Simulation summary

formula & symmetry & method & result \\
\hline
SnCdZn$_3$Ag$_3$ & Pmm2 & SevenNet-0 (machine-learned potential) & conventional cell volume 153.1 Å³; number of formula units Z 1 \\
AlCsTeS & Cc & HSEsol & unit cell volume 572.3 Å³; number of atoms in the cell 16; volume per atom 35.77 Å³ \\
GaAsO$_4$ & C222$_1$ & PBEsol & unit cell volume 361.0 Å³; number of atoms in the cell 24; volume per atom 15.04 Å³ \\
RbPN$_2$ & Fd$\bar{3}$m & r²SCAN & unit cell volume 419.3 Å³; number of atoms in the cell 32 \\
MgZrN2 & I41/amd & r²SCAN & unit-cell volume (Z = 4) 183.0 Å³; volume per atom 11.44 Å³ \\
NiCoRu$_2$Sr$_4$Si$_4$ & P1 & PET-OMat-S (machine-learned potential) & conventional cell volume (Z = 2) 566.9 Å³; volume per atom 23.62 Å³ \\
Be$_2$Y$_2$O$_5$ & P$\bar{1}$ & r²SCAN & unit cell volume 224.8 Å³; number of formula units Z 2 \\
In$_2$CCl$_2$ & P$\bar{3}$m1 & LDA & unit cell volume (Z = 1) 92.64 Å³; volume per atom 18.53 Å³ \\
MoWSe$_2$Te$_2$ & P3m1 & r2SCAN+D3(BJ) & unit cell volume 137.3 Å³; number of atoms in the cell 6 \\
MoFe₃Au₃ZnSn & P4mm, no. 99 & r²SCAN & unit-cell volume (Z = 8) 1174 Å³ \\
Zn$_3$CdS$_2$Se$_2$ & P3m1 & PET-OMAD-S (machine-learned potential) & cell volume 177.0 Å³; number of atoms in the cell 8 \\
Cs$_2$Se & Fdd2 & HSE06 & volume of the unit cell 1184 Å³; number of atoms in the cell 24; volume per atom 49.34 Å³ \\
CoCrRhSe4 & Cm & PET-OMat-S (machine-learned potential) & volume of the conventional unit cell (Z = 2) 247.7 Å³; volume per atom 17.70 Å³ \\
PbCd$_2$BeSe$_4$ & Pmm2 & PBEsol & unit cell volume (Z = 1) 211.4 Å³; volume per atom 26.43 Å³ \\
LiMg2Pt & Fm-3m & SevenNet-l3i5 (machine-learned potential) & cell volume (Z = 4) 267.3 Å³ \\
IrTe2 & Pa-3 & r2SCAN+rVV10 & conventional cell volume (12 atoms) 271.6 Å³ \\